DFT results

a photodiode's simulation (drift-diffusion, with HSE06's gap and AMSET on r²SCAN's bands) predicts that ZnMgGe2As4 in I-4 (wavelength: 670, thickness: 2500, diameter: 30, bias: 5, gap: HSE06, bands: semilocal) has a PD bandwidth of 32.38 GHz, a quantum efficiency η at λ = 670 nm of 100 %, a product of 3 dB bandwidth and QE of 32.38 GHz and a saturation photocurrent density of 3357.6 A/cm².